Task: estimate the hybrid DFT (HSE06) result for Ir5Pt (space group #65).
Answer: unit cell volume (12 atoms) 170.0 Å³ and volume per atom 14.17 Å³

Task: estimate the DFT-PBEsol result for NaCl-type cobalt mononitride.
Answer: volume of the conventional unit cell (8 atoms) 61.62 Å³

Task: estimate the vdW-DF3-opt1 result for AgH (silver hydride) (space group #194).
Answer: unit cell volume (4 atoms) 40.46 Å³ and volume per atom 10.11 Å³

Task: estimate the PET-OMat-S (machine-learned potential) result for TiCu4 (space group #87).
Answer: unit cell volume 126.5 Å³ and number of atoms in the cell 10

Q: What does CHGNet 0.3.0 (machine-learned potential) give for C11b Cr2Al (space group #139)?
A: The unit cell volume is 75.53 Å³ and the number of formula units Z is 2.

Task: estimate the DFT (r2SCAN) result for MnP-type ruthenium arsenide.
Answer: volume of the conventional unit cell 121.8 Å³ and number of formula units Z 4

Q: What does SevenNet-l3i5 (machine-learned potential) give for α-zirconium monosilicide (space group #62)?
A: The conventional cell volume is 142.9 Å³, the number of formula units Z is 4 and the volume per atom is 17.86 Å³.

Task: estimate the DFT (LDA) result for InCu (space group #194).
Answer: volume of the conventional unit cell (Z = 2) 71.39 Å³ and volume per atom 17.85 Å³

Q: What does DFT (LDA) give for TiNi2Zn (space group #123)?
A: The cell volume V is 47.41 Å³ and the number of formula units Z is 1.

Task: estimate the DFT (r2SCAN) result for Ca2BiTaO6 (space group #146).
Answer: cell volume V (hexagonal axes) 420.0 Å³ and number of atoms in the cell 30

Task: estimate the DFT-PBEsol result for ordered Hf0.5Zr0.5N (space group #187).
Answer: cell volume V (4 atoms) 46.36 Å³ and volume per atom 11.59 Å³

Task: estimate the DFT (LDA) result for tetragonal PTO (space group #99).
Answer: cell volume V 60.03 Å³ and number of atoms in the cell 5

Q: What does DFT (r2SCAN) give for GdNb3WC5 (space group R3m)?
A: The volume of the unit cell (hexagonal axes, Z = 3) is 355.2 Å³ and the volume per atom is 11.84 Å³.

Q: What does r²SCAN+U give for brannerite-type MnV2O6 (space group C2/m)?
A: The volume of the unit cell (18 atoms) is 203.0 Å³.

Task: estimate the DFT-PBE result for Eu2Ni3Si5 (space group #72).
Answer: unit cell volume 629.2 Å³ and number of formula units Z 4

Q: What does DFT-PBEsol give for TiSSe (space group #9)?
A: The cell volume V (12 atoms) is 305.2 Å³ and the volume per atom is 25.43 Å³.